At the r2SCAN level, Fe4CoGa2 (R-3m) shows an average Bader volume per Fe atom of 11.6 Å3, an average Bader volume per Co atom of 12.4 Å3 and an average Bader volume per Ga atom of 13.0 Å3.
At the r2SCAN level, IrCuGa3 (C2/m) shows an average Bader volume per Ir atom of 20.5 Å3, an average Bader volume per Cu atom of 13.6 Å3 and an average Bader volume per Ga atom of 14.3 Å3.
According to r2SCAN, DyCuPb (P63mc) has an average Bader volume per Dy atom of 17.9 Å3, an average Bader volume per Cu atom of 18.2 Å3 and an average Bader volume per Pb atom of 30.5 Å3.
According to r2SCAN, CaAuIn4 (Cmcm) has an average Bader volume per Ca atom of 15.5 Å3, an average Bader volume per Au atom of 27.0 Å3 and an average Bader volume per In atom of 26.2 Å3.
According to r2SCAN, Sc5Mg3 (P4/mmm) has an average Bader volume per Sc atom of 20.2 Å3 and an average Bader volume per Mg atom of 27.6 Å3.
At the r2SCAN+rVV10 level, La4AuTe3 (Cmmm) shows an average Bader volume per La atom of 24.4 Å3, an average Bader volume per Au atom of 39.4 Å3 and an average Bader volume per Te atom of 42.2 Å3.
According to r2SCAN, Hf2NiB2 (Cmmm) has an average Bader volume per Hf atom of 12.5 Å3, an average Bader volume per Ni atom of 15.9 Å3 and an average Bader volume per B atom of 10.3 Å3.
According to r2SCAN, IrB (P63/mmc) has an average Bader volume per Ir atom of 14.9 Å3 and an average Bader volume per B atom of 6.0 Å3.